With PBEsol+DMFT, we obtain for Co4Fe (R-3m) an electronic heat capacity coefficient γ of 55.65 mJ/(mol K²). Calculations on RhCoLa (Imma) with PBEsol+DMFT (remark: not the ground state) yield an electronic heat capacity coefficient γ of 21.567 mJ/(mol K²). Calculations on a (110) surface slab of CoRh (~9 Å slab cut parallel to {100} of the cubic parent structure, with Al occupying the outermost Co sites) with PBEsol+DMFT yield an electronic heat capacity coefficient γ of 14.956 mJ/(mol K²). Calculations on SnVS4 (Imma) with PBEsol+DMFT yield an electronic heat capacity coefficient γ of 28.542 mJ/(mol K²). Calculations on L12-ordered Pt3Co (under biaxial strain of +2% in the (110) plane, other dimensions fixed) with PBEsol+DMFT yield an electronic heat capacity coefficient γ of 89.48 mJ/(mol K²). With PBEsol+DMFT, we obtain for Co13Ti3 (P-6m2) (at p = 16 GPa) an electronic heat capacity coefficient γ of 99.44 mJ/(mol K²). Calculations on NiTi (P21/m) (+1.2% shear strain between [100] and [010]) with PBEsol+DMFT yield an electronic heat capacity coefficient γ of 2.858 mJ/(mol K²). With PBEsol+DMFT, we obtain for the (001) surface of CoGe (Pnma) (6.0 Å film) an electronic heat capacity coefficient γ of 4.154 mJ/(mol K²). Calculations on Ga2ZnCo9 (P4/mmm) (under biaxial strain of -4.5% in the (001) plane, other dimensions fixed) with PBEsol+DMFT yield an electronic heat capacity coefficient γ of 100.00 mJ/(mol K²). With PBEsol+DMFT, we obtain for Fe2ZrSi2 (I4/mmm) an electronic heat capacity coefficient γ of 11.095 mJ/(mol K²). With PBEsol+DMFT, we obtain for RhTa (P21/m) an electronic heat capacity coefficient γ of 3.126 mJ/(mol K²). Calculations on GaCo3Ti2 (P-3m1) with PBEsol+DMFT yield an electronic heat capacity coefficient γ of 34.158 mJ/(mol K²).